DFT results

Q: What does DFT (PBE) give for Pd2BiSb (P-6m2)?
A: The volume of the conventional unit cell is 88.90 Å³, the number of formula units Z is 1 and the volume per atom is 22.22 Å³.

Task: estimate the PET-OMAD-S (machine-learned potential) result for PbSSeSn (I-4m2, No. 119).
Answer: volume of the conventional unit cell (Z = 4) 417.3 Å³

Q: What does DFT (r2SCAN) give for GeSi2Ti5 (I4/mcm, No. 140)?
A: The volume of the conventional unit cell is 498.2 Å³, the number of atoms in the cell is 32 and the volume per atom is 15.57 Å³.

Task: estimate the MACE-MPA-0 (machine-learned potential) result for BaGaZn (P4/nmm, No. 129).
Answer: volume of the conventional unit cell 170.8 Å³ and number of atoms in the cell 6

Q: What does DFT (PBE) give for AlCsH4O4 (P4/n, No. 85)?
A: The volume of the conventional unit cell is 273.0 Å³ and the number of formula units Z is 2.

Q: What does DFT (r2SCAN) give for CoFeGa2Ir2Ti2 (P-4m2, No. 115)?
A: The volume of the conventional unit cell is 107.0 Å³ and the number of atoms in the cell is 8.

Task: estimate the DFT (r2SCAN) result for AlCRh3 (Pm-3m, No. 221).
Answer: volume of the conventional unit cell 64.20 Å³, number of atoms in the cell 5 and volume per atom 12.84 Å³

Q: What does PET-OMat-S (machine-learned potential) give for titanium monosilicide (Cmmm, No. 65)?
A: The volume of the conventional unit cell (Z = 2) is 58.46 Å³.

Task: estimate the DFT (r2SCAN) result for Bi2NbTa (Pmm2, No. 25).
Answer: volume of the conventional unit cell 183.4 Å³ and number of formula units Z 2

Q: What does DFT (r2SCAN) give for C3Ge2Si5 (Cm, No. 8)?
A: The volume of the conventional unit cell (20 atoms) is 277.2 Å³.

Q: What does DFT (r2SCAN) give for rubidium metaarsenite (Pbcm, No. 57)?
A: The volume of the conventional unit cell is 318.4 Å³ and the number of formula units Z is 4.

Q: What does r2SCAN+rVV10 give for C30H20Cd3N14S12 (P-1)?
A: The volume of the conventional unit cell (79 atoms) is 1067 Å³ and the volume per atom is 13.51 Å³.